crystal	symmetry	method	result
La7 Pd3	P6₃mc, no. 186	r²SCAN	elastic constant (C11) 58.9 GPa; elastic constant (C12) 43.9 GPa; elastic constant (C13) 30.3 GPa; elastic constant (C33) 60.3 GPa; elastic constant (C44) 12.2 GPa
Ca1 Ga1 Mg14	Amm2, no. 38	r²SCAN	elastic constant (C11) 71.1 GPa; elastic constant (C12) 17.9 GPa; elastic constant (C13) 22.7 GPa; elastic constant (C22) 72.8 GPa; elastic constant (C23) 29.4 GPa; elastic constant (C33) 60.8 GPa
B5 Eu1 F3 O7	Cmc2₁, no. 36	r²SCAN	elastic constant (C11) 200 GPa; elastic constant (C12) 2.9 GPa; elastic constant (C13) 12.5 GPa; elastic constant (C22) 84.1 GPa; elastic constant (C23) 5.7 GPa; elastic constant (C33) 57.8 GPa
CmSCl	P21/c	r²SCAN+rVV10	elastic constant (C44) 25.8 GPa; elastic constant (C55) 17.9 GPa; elastic constant (C66) 32.1 GPa; elastic constant (C15) 12.7 GPa; elastic constant (C25) -3.8 GPa; elastic constant (C35) 2.3 GPa
Cl6 Rb1 Tl5	C2/m, no. 12	r²SCAN+rVV10	elastic constant (C44) 16.2 GPa; elastic constant (C55) 16.2 GPa; elastic constant (C66) 9.2 GPa; elastic constant (C15) -9.9 GPa; elastic constant (C25) 9.9 GPa; elastic constant (C35) 0.0 GPa
Ba1 Er4 O17 Si5	P2₁/m, no. 11	r²SCAN	elastic constant (C46) 19.1 GPa
wurtz-kesterite Li₂ZnGeSe₄	-	r²SCAN	elastic constant (C11) 72.0 GPa; elastic constant (C12) 21.0 GPa; elastic constant (C13) 22.3 GPa; elastic constant (C22) 64.2 GPa; elastic constant (C23) 30.3 GPa; elastic constant (C33) 53.6 GPa
Ca1 Cu2 Si2 Y1	P3̄m1, no. 164	r²SCAN	elastic constant (C11) 177 GPa; elastic constant (C12) 67.6 GPa; elastic constant (C13) 45.3 GPa; elastic constant (C33) 106 GPa; elastic constant (C44) 49.9 GPa; elastic constant (C14) -0.4 GPa
Ta4CuGe	I422	r²SCAN	elastic constant (C11) 361 GPa; elastic constant (C12) 158 GPa; elastic constant (C13) 135 GPa; elastic constant (C33) 386 GPa; elastic constant (C44) 157 GPa; elastic constant (C66) 137 GPa
Gd3 O3 Sb1	C2/m, no. 12	r²SCAN	elastic constant (C44) 43.4 GPa; elastic constant (C55) 48.4 GPa; elastic constant (C66) 44.2 GPa; elastic constant (C15) 5.0 GPa; elastic constant (C25) 2.9 GPa; elastic constant (C35) -7.8 GPa
Ag7SbSe6	R3	r²SCAN	elastic constant (C15) -0.1 GPa
Hf2Pd3Cu2	C2/m	r²SCAN	elastic constant (C44) 102 GPa; elastic constant (C55) 63.6 GPa; elastic constant (C66) 84.7 GPa; elastic constant (C15) -14.9 GPa; elastic constant (C25) -2.4 GPa; elastic constant (C35) 16.1 GPa